Compound & Symmetry & Theory & Average atomic basin volume of rubidium from Bader analysis [Å^3] & Average atomic basin volume of potassium from Bader analysis [Å^3] & Average atomic basin volume of molybdenum from Bader analysis [Å^3] & Average atomic basin volume of fluorine from Bader analysis [Å^3] \\
\hline
Rb$_2$KMoF$_6$ & Fm$\bar{3}$m, cubic & r2SCAN+U & 28.1 & 17.3 & 12.4 & 16.9 \\